DFT results

[HSE] NbCuGe in I4/mmm, tetragonal: unit cell volume = 177.0 Å³, number of formula units Z = 4